Calculated properties

| Compound | Space group | Functional | Result |
|---|---|---|---|
| cubic Fe$_{3}$Ge | Fm$\bar{3}$m | DFT (r2SCAN) | unit-cell volume (16 atoms) 190.4 Å³ |
| tetragonal NbCo$_{4}$Ti$_{5}$ | P4/mmm | DFT (r2SCAN) | unit cell volume (Z = 1) 141.9 Å³ |
| tetragonal Na$_{2}$SnPbI$_{6}$ | P4/m | PET-OMAD-S (machine-learned potential) | conventional cell volume (Z = 1) 427.2 Å³ |
| orthorhombic Ag$_{6}$ZnSi | Pmm2 | DFT (r2SCAN) | cell volume V 132.7 Å³; number of formula units Z 1; volume per atom 16.59 Å³ |